Simulation summary

Compound, Functional, Remark, Result
amorphous B51H28N21 at 2.017 g/cm³, r2SCAN+rVV10, a learned potential made the glass; this method failed its lab check; its conductivities tend to be low, Allen-Feldman thermal conductivity (600 K) 1.56 W/(m K)
melt-quenched amorphous B2O3-SiO2-TiO2 (molar ratio 25.8:50.3:23.9), r2SCAN+rVV10, a learned potential made the glass; this method failed its lab check; its conductivities tend to be low, Allen-Feldman thermal conductivity (100 K) 0.379 W/(m K); Allen-Feldman thermal conductivity (150 K) 0.501 W/(m K); Allen-Feldman thermal conductivity (200 K) 0.586 W/(m K); Allen-Feldman thermal conductivity (250 K) 0.650 W/(m K); Allen-Feldman thermal conductivity (400 K) 0.773 W/(m K); Allen-Feldman thermal conductivity (500 K) 0.822 W/(m K)
amorphous Ge45Ga16Se39, r2SCAN+rVV10, a learned potential made the glass; this method failed its lab check; its conductivities tend to be low, Allen-Feldman thermal conductivity (600 K) 0.264 W/(m K)
melt-quenched amorphous B2O3-P2O5-SiO2 (molar ratio 43.8:21.5:34.7), r2SCAN+rVV10, a learned potential made the glass; this method failed its lab check; its conductivities tend to be low, Allen-Feldman thermal conductivity (600 K) 0.925 W/(m K)
amorphous In79Ga21 oxide, r2SCAN+rVV10, a learned potential made the glass; this method failed its lab check; its conductivities tend to be low, Allen-Feldman thermal conductivity (600 K) 0.910 W/(m K)
amorphous Hf54Al23Sr23 oxide, r2SCAN+rVV10, a learned potential made the glass; this method failed its lab check; its conductivities tend to be low, Allen-Feldman thermal conductivity (600 K) 0.824 W/(m K)
melt-quenched amorphous Si0.85Ba0.15O0.7N0.76, r2SCAN+rVV10, a learned potential made the glass; this method failed its lab check; its conductivities tend to be low, Allen-Feldman thermal conductivity (600 K) 1.02 W/(m K)
melt-quenched amorphous SiO2-K2O-P2O5-Na2O (molar ratio 66.7:20:8:5.3), r2SCAN+rVV10, a learned potential made the glass; this method failed its lab check; its conductivities tend to be low, Allen-Feldman thermal conductivity (600 K) 0.631 W/(m K)
melt-quenched amorphous Bi2O3-SiO2-TeO2 (molar ratio 11.7:11.2:77.1), r2SCAN+rVV10, a learned potential made the glass; this method failed its lab check; its conductivities tend to be low, Allen-Feldman thermal conductivity (100 K) 0.281 W/(m K); Allen-Feldman thermal conductivity (150 K) 0.357 W/(m K); Allen-Feldman thermal conductivity (200 K) 0.409 W/(m K); Allen-Feldman thermal conductivity (250 K) 0.446 W/(m K); Allen-Feldman thermal conductivity (400 K) 0.506 W/(m K); Allen-Feldman thermal conductivity (500 K) 0.525 W/(m K)
melt-quenched amorphous SiO2-doped TiO2 (10 mol% SiO2), r2SCAN+rVV10, a learned potential made the glass; this method failed its lab check; its conductivities tend to be low, Allen-Feldman thermal conductivity (100 K) 0.520 W/(m K); Allen-Feldman thermal conductivity (150 K) 0.766 W/(m K); Allen-Feldman thermal conductivity (200 K) 0.945 W/(m K); Allen-Feldman thermal conductivity (250 K) 1.07 W/(m K); Allen-Feldman thermal conductivity (400 K) 1.28 W/(m K); Allen-Feldman thermal conductivity (500 K) 1.35 W/(m K)
melt-quenched amorphous Al2O3-HfO2 (molar ratio 61.3:38.7), r2SCAN+rVV10, a learned potential made the glass; this method failed its lab check; its conductivities tend to be low, Allen-Feldman thermal conductivity (100 K) 0.407 W/(m K); Allen-Feldman thermal conductivity (150 K) 0.644 W/(m K); Allen-Feldman thermal conductivity (200 K) 0.834 W/(m K); Allen-Feldman thermal conductivity (250 K) 0.977 W/(m K); Allen-Feldman thermal conductivity (400 K) 1.22 W/(m K); Allen-Feldman thermal conductivity (500 K) 1.30 W/(m K)
amorphous Pb29Zn17La10Te44 oxide, r2SCAN+rVV10, a learned potential made the glass; this method failed its lab check; its conductivities tend to be low, Allen-Feldman thermal conductivity (600 K) 0.455 W/(m K)
"melt-quenched amorphous Al2O3-Sc2O3 (25 mol% Sc2O3, balance Al2O3)", r2SCAN+rVV10, a learned potential made the glass; this method failed its lab check; its conductivities tend to be low, Allen-Feldman thermal conductivity (100 K) 0.567 W/(m K); Allen-Feldman thermal conductivity (150 K) 0.890 W/(m K); Allen-Feldman thermal conductivity (200 K) 1.13 W/(m K); Allen-Feldman thermal conductivity (250 K) 1.31 W/(m K); Allen-Feldman thermal conductivity (400 K) 1.61 W/(m K); Allen-Feldman thermal conductivity (500 K) 1.70 W/(m K)
melt-quenched amorphous HfO2-Al2O3-SiO2 (molar ratio 56.8:23.5:19.8), r2SCAN+rVV10, a learned potential made the glass; this method failed its lab check; its conductivities tend to be low, Allen-Feldman thermal conductivity (600 K) 1.01 W/(m K)
amorphous Si52Al20Na16B12 oxide, r2SCAN+rVV10, a learned potential made the glass; this method failed its lab check; its conductivities tend to be low, Allen-Feldman thermal conductivity (100 K) 0.408 W/(m K); Allen-Feldman thermal conductivity (150 K) 0.559 W/(m K); Allen-Feldman thermal conductivity (200 K) 0.663 W/(m K); Allen-Feldman thermal conductivity (250 K) 0.737 W/(m K); Allen-Feldman thermal conductivity (400 K) 0.869 W/(m K); Allen-Feldman thermal conductivity (500 K) 0.917 W/(m K)
melt-quenched amorphous Ta2O5-HfO2-ZrO2-SiO2 (molar ratio 41.8:25.5:25.5:7.1), r2SCAN+rVV10, a learned potential made the glass; this method failed its lab check; its conductivities tend to be low, Allen-Feldman thermal conductivity (100 K) 0.368 W/(m K); Allen-Feldman thermal conductivity (150 K) 0.502 W/(m K); Allen-Feldman thermal conductivity (200 K) 0.601 W/(m K); Allen-Feldman thermal conductivity (250 K) 0.674 W/(m K); Allen-Feldman thermal conductivity (400 K) 0.802 W/(m K); Allen-Feldman thermal conductivity (500 K) 0.844 W/(m K)
amorphous As16Sn13Se71, r2SCAN+rVV10, a learned potential made the glass; this method failed its lab check; its conductivities tend to be low, Allen-Feldman thermal conductivity (100 K) 0.132 W/(m K); Allen-Feldman thermal conductivity (150 K) 0.140 W/(m K); Allen-Feldman thermal conductivity (200 K) 0.143 W/(m K); Allen-Feldman thermal conductivity (250 K) 0.145 W/(m K); Allen-Feldman thermal conductivity (400 K) 0.147 W/(m K); Allen-Feldman thermal conductivity (500 K) 0.147 W/(m K)
melt-quenched amorphous SiO2-Y2O3-La2O3-ZrO2 (molar ratio 65:15.9:11.5:7.6), r2SCAN+rVV10, a learned potential made the glass; this method failed its lab check; its conductivities tend to be low, Allen-Feldman thermal conductivity (600 K) 0.800 W/(m K)
melt-quenched amorphous ZnO-Al2O3-SnO2 (molar ratio 81.3:9.9:8.8), r2SCAN+rVV10, a learned potential made the glass; this method failed its lab check; its conductivities tend to be low, Allen-Feldman thermal conductivity (600 K) 0.821 W/(m K)
melt-quenched amorphous (SiO2)0.575(CaO)0.183(MgO)0.099(Na2O)0.11(Li2O)0.033, r2SCAN+rVV10, a learned potential made the glass; this method failed its lab check; its conductivities tend to be low, Allen-Feldman thermal conductivity (600 K) 0.965 W/(m K)
melt-quenched amorphous HfO2-SiO2-Ta2O5 (molar ratio 87.2:10.3:2.6), r2SCAN+rVV10, a learned potential made the glass; this method failed its lab check; its conductivities tend to be low, Allen-Feldman thermal conductivity (600 K) 0.961 W/(m K)
"melt-quenched amorphous ZnO-In2O3 (27.4 mol% In2O3, balance ZnO)", r2SCAN+rVV10, a learned potential made the glass; this method failed its lab check; its conductivities tend to be low, Allen-Feldman thermal conductivity (100 K) 0.467 W/(m K); Allen-Feldman thermal conductivity (150 K) 0.597 W/(m K); Allen-Feldman thermal conductivity (200 K) 0.684 W/(m K); Allen-Feldman thermal conductivity (250 K) 0.743 W/(m K); Allen-Feldman thermal conductivity (400 K) 0.830 W/(m K); Allen-Feldman thermal conductivity (500 K) 0.855 W/(m K)
melt-quenched amorphous SiO2-CaO-P2O5 (molar ratio 56:34.1:9.9), r2SCAN+rVV10, a learned potential made the glass; this method failed its lab check; its conductivities tend to be low, Allen-Feldman thermal conductivity (600 K) 0.854 W/(m K)
amorphous Hf66Si34 oxide, r2SCAN+rVV10, a learned potential made the glass; this method failed its lab check; its conductivities tend to be low, Allen-Feldman thermal conductivity (600 K) 0.782 W/(m K)
melt-quenched amorphous In2O3-HfO2-ZnO (molar ratio 39.9:35:25.2), r2SCAN+rVV10, a learned potential made the glass; this method failed its lab check; its conductivities tend to be low, Allen-Feldman thermal conductivity (100 K) 0.428 W/(m K); Allen-Feldman thermal conductivity (150 K) 0.567 W/(m K); Allen-Feldman thermal conductivity (200 K) 0.666 W/(m K); Allen-Feldman thermal conductivity (250 K) 0.735 W/(m K); Allen-Feldman thermal conductivity (400 K) 0.841 W/(m K); Allen-Feldman thermal conductivity (500 K) 0.872 W/(m K)
melt-quenched amorphous Si0.95Sr0.05O0.82N0.75, r2SCAN+rVV10, a learned potential made the glass; this method failed its lab check; its conductivities tend to be low, Allen-Feldman thermal conductivity (600 K) 1.32 W/(m K)
melt-quenched amorphous Se60As22In18, r2SCAN+rVV10, a learned potential made the glass; this method failed its lab check; its conductivities tend to be low, Allen-Feldman thermal conductivity (600 K) 0.172 W/(m K)
melt-quenched amorphous TiO2-Bi2O3 (molar ratio 70.1:29.9), r2SCAN+rVV10, a learned potential made the glass; this method failed its lab check; its conductivities tend to be low, Allen-Feldman thermal conductivity (600 K) 0.869 W/(m K)
melt-quenched amorphous Te41Se28Ge25Si6, r2SCAN+rVV10, a learned potential made the glass; this method failed its lab check; its conductivities tend to be low, Allen-Feldman thermal conductivity (100 K) 0.118 W/(m K); Allen-Feldman thermal conductivity (150 K) 0.123 W/(m K); Allen-Feldman thermal conductivity (200 K) 0.125 W/(m K); Allen-Feldman thermal conductivity (250 K) 0.126 W/(m K); Allen-Feldman thermal conductivity (400 K) 0.127 W/(m K); Allen-Feldman thermal conductivity (500 K) 0.127 W/(m K)
melt-quenched amorphous S66Sb26Ge8, r2SCAN+rVV10, a learned potential made the glass; this method failed its lab check; its conductivities tend to be low, Allen-Feldman thermal conductivity (600 K) 0.185 W/(m K)
amorphous Sb29Ge20Si20Te31, r2SCAN+rVV10, a learned potential made the glass; this method failed its lab check; its conductivities tend to be low, Allen-Feldman thermal conductivity (600 K) 0.147 W/(m K)
melt-quenched amorphous Ta2O5-HfO2-SiO2 (molar ratio 63.9:27.9:8.2), r2SCAN+rVV10, a learned potential made the glass; this method failed its lab check; its conductivities tend to be low, Allen-Feldman thermal conductivity (600 K) 0.828 W/(m K)